* Y$_2$HfS$_5$ [#62], neutral hafnium vacancy, Hf-rich: r2SCAN formation enthalpy 8.26 eV
* Mn2TiS6 [P-3m1]: r²SCAN+rVV10 shifted to the HSE06 gap refractive index perpendicular to the c axis at 589 nm 5.03, refractive index along the c axis at 589 nm 3.47